Calculated properties

Ag3GaAl6 (#164) by r2SCAN meta-GGA → absorption cross section per unit volume of a small sphere in water from 400 to 700 nm 5.3 μm²/μm³, absorption cross section per unit volume of a small sphere in water from 700 to 1350 nm 1.3 μm²/μm³
Y4PdSeS2 (P2/m) by r2SCAN meta-GGA → absorption cross section per unit volume of a small sphere in water from 400 to 700 nm 27 μm²/μm³, absorption cross section per unit volume of a small sphere in water from 700 to 1350 nm 11 μm²/μm³
Y2MgPd3Ge4 (#115) by r2SCAN meta-GGA → absorption cross section per unit volume of a small sphere in water from 400 to 700 nm 19 μm²/μm³, absorption cross section per unit volume of a small sphere in water from 700 to 1350 nm 7.2 μm²/μm³
LaMg5Ag4 (#123) by r2SCAN meta-GGA → absorption cross section per unit volume of a small sphere in water from 400 to 700 nm 13 μm²/μm³, absorption cross section per unit volume of a small sphere in water from 700 to 1350 nm 3.2 μm²/μm³
SrMn2Si2 (#139) by r2SCAN meta-GGA → absorption cross section per unit volume of a small sphere in water from 400 to 700 nm 14 μm²/μm³, absorption cross section per unit volume of a small sphere in water from 700 to 1350 nm 3.4 μm²/μm³
La3GeSe2 (Immm) by r²SCAN+rVV10 → absorption cross section per unit volume of a small sphere in water from 400 to 700 nm 15 μm²/μm³, absorption cross section per unit volume of a small sphere in water from 700 to 1350 nm 10 μm²/μm³
Sr4Cu3Zn (#25) by r2SCAN meta-GGA → absorption cross section per unit volume of a small sphere in water from 400 to 700 nm 40 μm²/μm³, absorption cross section per unit volume of a small sphere in water from 700 to 1350 nm 6.5 μm²/μm³
La2Ni2GeSi (#187) by r2SCAN meta-GGA → absorption cross section per unit volume of a small sphere in water from 400 to 700 nm 24 μm²/μm³, absorption cross section per unit volume of a small sphere in water from 700 to 1350 nm 6.1 μm²/μm³
SrBi2 (P21/m) by r²SCAN+rVV10 → absorption cross section per unit volume of a small sphere in water from 400 to 700 nm 16 μm²/μm³, absorption cross section per unit volume of a small sphere in water from 700 to 1350 nm 3.9 μm²/μm³
Sc5Pt6In (#71) by r2SCAN meta-GGA → absorption cross section per unit volume of a small sphere in water from 400 to 700 nm 29 μm²/μm³, absorption cross section per unit volume of a small sphere in water from 700 to 1350 nm 4.4 μm²/μm³
La3RhIn3Ge2 (#189) by r2SCAN meta-GGA → absorption cross section per unit volume of a small sphere in water from 400 to 700 nm 11 μm²/μm³, absorption cross section per unit volume of a small sphere in water from 700 to 1350 nm 3.4 μm²/μm³
HfZrGa2 (I41md) by r2SCAN meta-GGA → absorption cross section per unit volume of a small sphere in water from 400 to 700 nm 17 μm²/μm³, absorption cross section per unit volume of a small sphere in water from 700 to 1350 nm 5.8 μm²/μm³